First-principles data

1. orthorhombic cesium lead bromide (Pnma): BLYP unit cell volume 895.2 Å³, number of atoms in the cell 20, volume per atom 44.76 Å³
2. TaRuNiCu (I-4m2): DFT (PBEsol) conventional cell volume (8 atoms) 105.4 Å³, volume per atom 13.17 Å³
3. cubic NaKBr2 (Fm-3m): LAK unit cell volume 453.5 Å³, number of formula units Z 4, volume per atom 28.34 Å³
4. rhombohedral In2AlGaS6 (R3): DFT (PBEsol) cell volume V (hexagonal axes) 586.8 Å³, number of formula units Z 3, volume per atom 19.56 Å³